Calculated properties

In the lab, MoSe2 (2H, P63/mmc) at ambient pressure shows a refractive index of 4.83 (at 750 nm, Kramers-Kronig reflectivity).
Task: estimate the DD-RSH-CAM result for MoSe2 [P-6m2] (at 1.5 GPa).
Answer: strong-absorption edge at α = 10 × 10⁴ cm⁻¹ 2.178 eV, reflectance (589 nm) 39.33 %, index of refraction n for 589 nm light 4.342, absorption index k at 589 nm 0.294, index of refraction n for 193 nm light 1.883 and absorption index k at 193 nm 2.462

Task: estimate the r2SCAN result for CsNaO8BrCl [R3m].
Answer: strong-absorption edge at α = 10 × 10⁴ cm⁻¹ 5.419 eV, reflectance (589 nm) 6.542 %, index of refraction n for 589 nm light 1.687, absorption index k at 589 nm 0.000, index of refraction n for 193 nm light 1.723 and absorption index k at 193 nm 0.528